LaRu3Si7 in R-3c by r2SCAN -> ρλ along the worst axis 45.1 ×10⁻¹⁶ Ω m²
La-Rh-Pt compound La6RhPt5 in C2/m by r2SCAN -> ρλ along the worst axis 18.1 ×10⁻¹⁶ Ω m²
nickel titanium nitride (NiTi6N3) in P21/m by r2SCAN -> ρλ along the worst axis 42.8 ×10⁻¹⁶ Ω m²
copper aluminum germanide (Cu9Al2Ge) in P4/mmm by r2SCAN -> ρλ along the worst axis 9.81 ×10⁻¹⁶ Ω m²
LaCu3Ga2 in Cmmm by r2SCAN -> ρλ along the worst axis 14.4 ×10⁻¹⁶ Ω m²
Ba-In compound Ba4In3 in C2/c by r2SCAN -> ρλ along the worst axis 67.3 ×10⁻¹⁶ Ω m²
Y2Pd5In in I4mm by r2SCAN -> ρλ along the worst axis 22.9 ×10⁻¹⁶ Ω m²
Ca-Ni-Al compound CaNiAl3 in I4mm by r2SCAN -> ρλ along the worst axis 11.5 ×10⁻¹⁶ Ω m²
K2BaInAs2 in Pmc21 by r²SCAN+rVV10 -> ρλ along the worst axis 869 ×10⁻¹⁶ Ω m²
La3Ni4Al7 in C2/m by r2SCAN -> ρλ along the worst axis 40.3 ×10⁻¹⁶ Ω m²
niobium iron boride (Nb7Fe6B8) in P6/m by r2SCAN -> ρλ along the worst axis 55.2 ×10⁻¹⁶ Ω m²
Ni6Sb2P in P-62m by r2SCAN -> ρλ along the worst axis 12.6 ×10⁻¹⁶ Ω m²
Mg-Ag-Zn compound Mg7Ag2Zn2 in Imm2 by r2SCAN -> ρλ along the worst axis 12.9 ×10⁻¹⁶ Ω m²
Ag-Au-Ga compound AgAu4Ga in Imma by r2SCAN -> ρλ along the worst axis 12.7 ×10⁻¹⁶ Ω m²
Ti-Ni-Al compound TiNi14Al in P4/mmm by r2SCAN -> ρλ along the worst axis 15.7 ×10⁻¹⁶ Ω m², transport spin polarization Pt 47 %
Ba-Ca-Au-Bi compound Ba2CaAu3Bi4 in P-4m2 by r²SCAN+rVV10 -> ρλ along the worst axis 250 ×10⁻¹⁶ Ω m²
InIrO4 in P21/c by r2SCAN -> ρλ along the worst axis 154 ×10⁻¹⁶ Ω m²
Sc2GeP in Cmcm by r2SCAN -> ρλ along the worst axis 53.1 ×10⁻¹⁶ Ω m²
Fe-Ir-Pt compound Fe5IrPt4 in Pmmm by r2SCAN -> ρλ along the worst axis 36.6 ×10⁻¹⁶ Ω m²
Pt-Cu-Ga compound Pt5Cu4Ga in P4/mmm by r2SCAN -> ρλ along the worst axis 13.1 ×10⁻¹⁶ Ω m²
Nb-Ru-Ir compound Nb3RuIr2 in Cmmm by r2SCAN -> ρλ along the worst axis 6.97 ×10⁻¹⁶ Ω m²
NbMnAs in Pnma by r2SCAN -> ρλ along the worst axis 28.8 ×10⁻¹⁶ Ω m²
Zr-Sn compound Zr2Sn in P4/nmm by r2SCAN -> ρλ along the worst axis 36.1 ×10⁻¹⁶ Ω m²
magnesium rhodium arsenide (MgRhAs) in P4/nmm by r2SCAN -> ρλ along the worst axis 21.6 ×10⁻¹⁶ Ω m², transport spin polarization Pt 13 %
cobalt chromium iodide (CoCrI6) in C2/c by r²SCAN+U+rVV10 -> ρλ along the worst axis 81.2 ×10⁻¹⁶ Ω m², transport spin polarization Pt 98 %
EuNi2Si2N in I4/mmm by r2SCAN -> ρλ along the worst axis 33.1 ×10⁻¹⁶ Ω m²
titanium nitride (Ti8N5) in P-4m2 by r2SCAN -> ρλ along the worst axis 20.7 ×10⁻¹⁶ Ω m²
Ti-Pt-In compound Ti2Pt2In in P4/mbm by r2SCAN -> ρλ along the worst axis 21.5 ×10⁻¹⁶ Ω m²
Ca2Pt4ZnGa3 in P-4m2 by r2SCAN -> ρλ along the worst axis 21.4 ×10⁻¹⁶ Ω m²
ordered BaGa3.5Al0.5 in P-4m2 by r2SCAN -> ρλ along the worst axis 55.7 ×10⁻¹⁶ Ω m²
Ca-Au-Zn compound Ca2Au2Zn in Immm by r2SCAN -> ρλ along the worst axis 19.1 ×10⁻¹⁶ Ω m²
Ca-Mg-Ga compound Ca2MgGa2 in C2/m by r2SCAN -> ρλ along the worst axis 25.1 ×10⁻¹⁶ Ω m²